Computed values

1. orthorhombic CBrN (Pmmn): PET-OMat-S+D3(BJ) (machine-learned potential) unit cell volume (Z = 2) 133.1 Å³
2. CaV2O6 (P312): r²SCAN+U unit cell volume (Z = 3) 454.1 Å³
3. tetragonal perovskite BaTiO3: DFT (PBE) unit cell volume 66.81 Å³, number of atoms in the cell 5
4. orthorhombic Sr3AsSb (Pmmn): SCAN+rVV10 unit cell volume 352.5 Å³, number of formula units Z 2
5. CsAgBr3 (P63/mmc): DFT (r2SCAN) unit cell volume (20 atoms) 646.4 Å³
6. tetragonal Rb2CuRhBr6 (I4/m): r²SCAN+rVV10 unit cell volume 542.4 Å³, number of formula units Z 2, volume per atom 27.12 Å³
7. V3CrCoB4 (Cm): DFT (r2SCAN) unit cell volume (18 atoms) 160.6 Å³
8. tetragonal Y2MgAu2 (P4/mbm): DFT (r2SCAN) unit cell volume 236.5 Å³, number of atoms in the cell 10
9. cubic K2NaCrF6 (Fm-3m): r²SCAN+U unit cell volume (Z = 4) 559.2 Å³, volume per atom 13.98 Å³
10. ilmenite NaNbO3: vdW-DF2 unit cell volume (hexagonal axes, Z = 6) 405.5 Å³
11. tetragonal CsMgBi (P4/nmm): PET-OMAD-S (machine-learned potential) unit cell volume 223.7 Å³, number of formula units Z 2
12. orthorhombic MgCu2SiS4 (Pmn21): DFT (LDA) unit cell volume (16 atoms) 285.7 Å³, volume per atom 17.86 Å³
13. trigonal Hf4VSSe9 (P3m1): r²SCAN+D3(BJ) unit cell volume 359.5 Å³, number of formula units Z 1, volume per atom 23.97 Å³
14. CsCaSb (P4/nmm): r²SCAN+rVV10 unit cell volume (6 atoms) 255.5 Å³, volume per atom 42.58 Å³
15. tetragonal NaLi2PO4 (I-42m): hybrid DFT (HSE06) unit cell volume 165.9 Å³, number of atoms in the cell 16, volume per atom 10.37 Å³
16. fluorite-type NiSi2: PET-OMAD-S (machine-learned potential) unit cell volume 157.0 Å³, number of atoms in the cell 12
17. tetragonal Cu2AuTaTe4 (P-42m): r²SCAN+rVV10 unit cell volume 215.9 Å³, number of atoms in the cell 8
18. hexagonal KZnAs (P-6m2): r²SCANh unit cell volume (3 atoms) 79.08 Å³
19. rhombohedral PbSnSSe (R3m): vdW-DF-cx unit cell volume (hexagonal axes, Z = 3) 322.8 Å³
20. CuAlS2 (R-3m): DFT (PBEsol) unit cell volume (hexagonal axes, Z = 3) 218.9 Å³
21. face-centered cubic K: DFT (LDA) unit cell volume 256.5 Å³, number of atoms in the cell 4
22. orthorhombic Pb2BiTaO6 (Amm2): PET-OMat-S (machine-learned potential) unit cell volume (20 atoms) 358.4 Å³
23. orthorhombic Zr5TiN6 (Cmcm): DFT (r2SCAN) unit cell volume 562.1 Å³, number of atoms in the cell 48
24. rhombohedral TlGa3AlSb5 (R3m): PET-MAD-S 1.6+D3(BJ) (machine-learned potential) unit cell volume (hexagonal axes) 904.4 Å³, number of atoms in the cell 30
25. rhombohedral Ba2PtAl2 (R-3m): hybrid DFT (HSE06) unit cell volume (hexagonal axes) 505.5 Å³, number of formula units Z 3
26. L10 NiPt (P4/mmm): SevenNet-0 (machine-learned potential) unit cell volume (2 atoms) 26.77 Å³, volume per atom 13.38 Å³
27. ZnSiP2 (Pna21): hybrid DFT (HSE06) unit cell volume 306.0 Å³, number of atoms in the cell 16
28. monoclinic Th2COF2 (P2/m): r²SCAN+rVV10 unit cell volume (12 atoms) 190.6 Å³
29. cubic ScVRu2 (Fm-3m): DFT (r2SCAN) unit cell volume 233.6 Å³, number of formula units Z 4, volume per atom 14.60 Å³
30. Li2CaS2 (P-3m1): r²SCAN+rVV10 unit cell volume 91.40 Å³, number of formula units Z 1
31. monoclinic Ta10CoIr (C2/m): DFT (r2SCAN) unit cell volume (Z = 2) 409.5 Å³
32. tetragonal AlInAs2 (P4/mmm): DFT (PBEsol) unit cell volume (4 atoms) 80.80 Å³, volume per atom 20.20 Å³